First-principles data

Task: estimate the r²SCAN result for the Pt-Ag compound PtAg₃ (No. 221).
Answer: bulk resistivity at room temperature 2.6 uOhm cm

Q: What does r²SCAN give for the Ti-Ta-W-Mo compound Ti₄Ta₂WMo₂ (No. 2)?
A: The 450 nm reflectance is 50 %, the 550 nm reflectance is 52 %, the 633 nm reflectance is 59 % and the 650 nm reflectance is 60 %.

Task: estimate the r²SCAN result for Rb3HfF7 (Cm).
Answer: Hf-site V_zz -3.45 ×10²¹ V/m², EFG asymmetry parameter η at the Hf site 0.54, magnitude of the Hf quadrupole coupling constant 281 MHz and highest nuclear quadrupole resonance frequency of hafnium 58.4 MHz

Task: estimate the r²SCAN result for Mn2IrS4 (P4122).
Answer: in-plane electron effective mass m*_ab 2.2 mₑ and effective mass of electrons along the crystallographic c axis 1.6 mₑ

Q: What does r²SCAN give for the Mg-Zr-Au compound MgZrAu₄ (No. 65)?
A: The 4d orbital population per Zr atom (occupied states) is 3.3, the centre of gravity of the occupied Zr 4d states with respect to the Fermi energy is -2.73 eV, the 5d orbital population per Au atom (occupied states) is 9.7 and the centre of gravity of the occupied Au 5d states with respect to the Fermi energy is -4.83 eV.

Q: What does r²SCAN+rVV10 give for Br12 La7 P1 (No. 148)?
A: The d_NN(La–P) is 2.79 Å and the d_NN(La–Br) is 3.00 Å.

Q: What does r²SCAN+rVV10 give for α-Zr (No. 194)?
A: The atomization energy per atom is 5.97 eV per atom.
As measured, it has a cohesive energy of 146 kcal/mol, or 6.33 eV per atom (hcp, heat of sublimation).

Task: estimate the r²SCAN+rVV10 result for K₂PdP₂ (potassium palladium phosphide) (No. 63).
Answer: rms vibrational amplitude of potassium along a single axis at T = 298 K 0.157 Å, rms vibrational amplitude of palladium along a single axis at T = 298 K 0.120 Å and rms vibrational amplitude of phosphorus along a single axis at T = 298 K 0.130 Å

Q: What does r²SCAN give for glassy silicon-carbon-hydrogen (39 at.% Si, 26 at.% C and 35 at.% H, 1.929 g/cm3) (remark: a learned potential made the glass)?
A: The low-frequency dielectric constant is 7.190.

Q: What does PBEsol give for MgZn3TeS2Se (Amm2)?
A: The bulk modulus K is 58 GPa.

Task: estimate the HSE06 + SOC result for free holes in Pt-Hg compound PtHg₄ (No. 229).
Answer: thermoelectric power (TEP) at 600 K with doping of 1e+18 per cubic centimetre 33 μV/K, thermoelectric power (TEP) at 600 K with doping of 1e+19 per cubic centimetre 33 μV/K, thermoelectric power (TEP) at 600 K with doping of 1e+20 per cubic centimetre 32 μV/K and thermoelectric power (TEP) at 600 K with doping of 1e+21 per cubic centimetre 26 μV/K

Task: estimate the HSE06+D3 result for Nb3 S2 Te4 (No. 12) (remark: relaxed again to a volume 10% smaller than its try's).
Answer: bulk modulus K at the HSE06 level 58 GPa, shear modulus (HSE06) 42 GPa and E (HSE06) 102 GPa

Q: What does r²SCAN+U give for Mg₃Co₂O₇ (magnesium cobalt oxide) (No. 36)?
A: The a-axis hole effective mass is 4.2 mₑ, the hole effective mass along c is 5.8 mₑ and the hole effective mass along b is 8.0 mₑ.

Q: What does vdW-DF2 give for Ge1 K2 Mg1 S2 Se2 (No. 5)?
A: The formation energy per atom is -1.20 eV per atom.

Task: estimate the PBEsol+DMFT result for In_Ni (site 2 of 2) in kagome-staircase Ni₃V₂O₈ (1 out of 6).
Answer: max. long-lived d moment (PM state) 1.842 μB and highest instantaneous on-site magnetic moment of the d electrons 1.891 μB

Task: estimate the r²SCAN result for LaSb5O12 (R-3m).
Answer: pressure derivative of the highest mode frequency 6.5 cm-1/GPa, Grüneisen constant of the highest-frequency vibration 0.74, minimum mode Grüneisen parameter γ_min (ω ≥ 50 cm-1) -1.23 and bulk modulus 91 GPa